We ran r2SCAN+rVV10 on a MgGeP2 (001) [I-42d]/BaTiO3 (100) [Amm2] junction and found that its shortest interfacial contact distance is 1.69 angstrom. When I-42d SiO2(100) on I4/mmm Ba4As2O(001) is calculated with r2SCAN+rVV10, the shortest interfacial contact distance is 2.32 angstrom. We ran r2SCAN+rVV10 on a Cu3Sn (100) [Pmmn]/Li3Sb (111) [Fm-3m] junction and found that its shortest interfacial contact distance is 2.40 angstrom and its interfacial dipole energy is 1.55 eV. When P-3m1 PdTe2(0001) on F-43m BAs(110) is calculated with r2SCAN+rVV10, the shortest interfacial contact distance is 2.32 angstrom and the interfacial dipole energy is -0.111 eV. We ran r2SCAN+rVV10 on P63/mmc AuSn(10-11) on Fm-3m PbS(100) and found that its shortest interfacial contact distance is 2.55 angstrom. When a Cu (100) [Fm-3m]/RbAu (100) [Pm-3m] junction is calculated with r2SCAN+rVV10, the shortest interfacial contact distance is 2.57 angstrom and the interfacial dipole energy is 0.344 eV. We ran r2SCAN+rVV10 on a MoC (10-11) [P-6m2]/Sb2Te3 (0001) [R-3m] junction and found that its shortest interfacial contact distance is 2.77 angstrom and its interfacial dipole energy is -0.18 eV. When a MoO2 (100) [P42/mnm]/TeO3 (01-12) [R-3c] junction is calculated with r2SCAN+rVV10, the shortest interfacial contact distance is 1.68 angstrom and the interfacial dipole energy is -2.71 eV. When a Cu (111) [Fm-3m]/Si (111) [Fd-3m] junction is calculated with r2SCAN+rVV10, the shortest interfacial contact distance is 2.31 angstrom and the interfacial dipole energy is 0.00490 eV. When a NiSb (0001) [P63/mmc]/YCuO2 (10-10) [P63/mmc] junction is calculated with r2SCAN+rVV10, the shortest interfacial contact distance is 1.89 angstrom. When a LaNi2 (111) [Fd-3m]/InSe (0001) [P-6m2] junction is calculated with r2SCAN+rVV10, the shortest interfacial contact distance is 2.29 angstrom.